First-principles data

GGA-PBEsol predicts that AuCu3-type YPt3 (remark: doubtful) has a ⟨vF⟩ of 4.031 10⁵ m/s.
SCAN predicts that PdS in P63/mmc, #194 (remark: doubtful) has a ⟨vF⟩ of 3.691 10⁵ m/s.